Calculated properties

With PBEsol, at 300 K with vibrations, we obtain for HgTl$_3$Bi (I4mm, tetragonal) a finite-temperature volume V at room temperature (DFT-PBEsol, vibrations included) of 29.25 Å³/atom. With PBEsol, at 300 K with vibrations, we obtain for OsPdP$_6$ (C2/m, monoclinic) a finite-temperature volume V at room temperature (DFT-PBEsol, vibrations included) of 16.40 Å³/atom.